Calculated properties

ordered CuIn0.5Al0.5Se2 [I-4, tetragonal], F dopant on a Se site; r2SCAN with HSE06 band edges; unpaired electrons (charge +1): 0.00; unpaired electrons (charge 0): 1; unpaired electrons (charge -1): 0.00
3C-SiC [F-43m], Mo on Si's site; r2SCAN with HSE06 band edges; unpaired electrons (charge +2): 0.00; unpaired electrons (charge +1): 1; unpaired electrons (charge 0): 2
Cu2HgIn2S5 [Cm, monoclinic], Fe dopant on a Cu site, 2a site at (0, 0, 0); r2SCAN with HSE06 band edges (remark: further charges may be stable); unpaired electrons (charge +2): 5; unpaired electrons (charge +1): 4
CaMg2Bi2 [P-3m1], O on Bi's site; r2SCAN+rVV10 with HSE06 band edges; unpaired electrons (charge +1): 0.00; unpaired electrons (charge 0): 1; unpaired electrons (charge -1): 0.00
cubic double perovskite Sr2AlNbO6, N dopant on an O site; r2SCAN with HSE06 band edges; unpaired electrons (charge +1): 2; unpaired electrons (charge 0): 1; unpaired electrons (charge -1): 0.00
VO(PO4) [P4/n, tetragonal], Co dopant on a vanadium site; r2SCAN+rVV10 with HSE06 band edges; unpaired electrons (charge 0): 2; unpaired electrons (charge -1): 5; unpaired electrons (charge -2): 4
Hf3O3N2 [Cm], N vacancy, site 2a at 0.82 0 0.06; r2SCAN with HSE06 band edges (remark: further charges may be stable); unpaired electrons (charge +3): 0.00; unpaired electrons (charge +2): 1; unpaired electrons (charge +1): 0.00; unpaired electrons (charge 0): 1
NaCa2Si3O8(OH) [P-1], N on O's site, site 2i at 0.23 0.59 0.6; r2SCAN with HSE06 band edges; unpaired electrons (charge +1): 0.00; unpaired electrons (charge 0): 1; unpaired electrons (charge -1): 0.00
MgB2C2 [Cmce], Al on C's site, site 16g at 0.12 0.17 0.22; r2SCAN with HSE06 band edges (remark: further charges may be stable); unpaired electrons (charge +3): 0.00; unpaired electrons (charge +2): 1; unpaired electrons (charge +1): 0.00
Ba2OTe [P4/nmm], N on Te's site; r2SCAN+rVV10 with HSE06 band edges; unpaired electrons (charge +1): 2; unpaired electrons (charge 0): 1; unpaired electrons (charge -1): 0.00
KCu4AsS4 [P21, monoclinic], As-on-Cu antisite defect, 2a site at (0.42, 0.12, 0.87); r2SCAN with HSE06 band edges; unpaired electrons (charge +2): 0.00; unpaired electrons (charge 0): 0.00; unpaired electrons (charge -1): 1; unpaired electrons (charge -2): 0.00
C3H12NNaO8P2 [P-1, triclinic], S dopant on an O site, Wyck. 2i, x/a = 0.36, y/b = 0.3, z/c = 0.97; r2SCAN+rVV10 with HSE06 band edges (remark: further charges may be stable); unpaired electrons (charge +1): 1; unpaired electrons (charge 0): 0.00
schafarzikite-type MgSb2O4, F dopant on an O site, Wyckoff site 8h, x = 0.13, y = 0.4, z = 0; r2SCAN with HSE06 band edges; unpaired electrons (charge +1): 0.00; unpaired electrons (charge 0): 1; unpaired electrons (charge -1): 0.00
KHfS2F [P21/m, monoclinic], Nb dopant on a Hf site; r2SCAN with HSE06 band edges; unpaired electrons (charge +1): 0.00; unpaired electrons (charge 0): 1; unpaired electrons (charge -1): 2
AuSbO3 [C2/m], Fe on Sb's site; r2SCAN with HSE06 band edges (remark: The perfect crystal gains by a distortion that a defect or a carrier set off in another calculation, so it is probably unstable at 0 K, and these numbers are for the undistorted form); unpaired electrons (charge -1): 2
α-La2WO6, vacancy on the W sublattice, 2a site at (0, 0.25, 0.52); r2SCAN with HSE06 band edges; unpaired electrons (charge -6): 0.00
Bi6HfO8(PO4)2 [C2, monoclinic], Hf self-interstitial; r2SCAN with HSE06 band edges (remark: further charges may be stable); unpaired electrons (charge +5): 1; unpaired electrons (charge +4): 0.00; unpaired electrons (charge +2): 0.00; unpaired electrons (charge +1): 1; unpaired electrons (charge 0): 0.00
V2O5 [Cmcm, orthorhombic], interstitial Li; r2SCAN+rVV10 with HSE06 band edges; unpaired electrons (charge +1): 0.00; unpaired electrons (charge 0): 1
bixbyite Y2O3, Sr dopant on an Y site, 8a site at (0, 0, 0); r2SCAN with HSE06 band edges (remark: further charges may be stable); unpaired electrons (charge 0): 1; unpaired electrons (charge -1): 0.00
Ba2BiInS5 [Cmc21, orthorhombic], Eu dopant on a Bi site; r2SCAN+rVV10 with HSE06 band edges; unpaired electrons (charge 0): 6; unpaired electrons (charge -1): 7
ScVO4 [Cmcm], Zr on Sc's site; r2SCAN with HSE06 band edges (remark: further charges may be stable); unpaired electrons (charge +1): 0.00; unpaired electrons (charge 0): 1
Ba2LaBiO6 [C2/m, monoclinic], Mg dopant on a La site; r2SCAN with HSE06 band edges; unpaired electrons (charge +2): 1; unpaired electrons (charge +1): 0.00; unpaired electrons (charge -1): 0.00
MgZrN2 [R-3m, rhombohedral], Zr self-interstitial; r2SCAN with HSE06 band edges (remark: further charges may be stable); unpaired electrons (charge +3): 1
SrAl2S4 [Fddd, orthorhombic], N dopant on a S site, Wyckoff site 32h, x = 0.01, y = 0.35, z = 0.5; r2SCAN with HSE06 band edges; unpaired electrons (charge +2): 1; unpaired electrons (charge +1): 0.00; unpaired electrons (charge 0): 1; unpaired electrons (charge -1): 0.00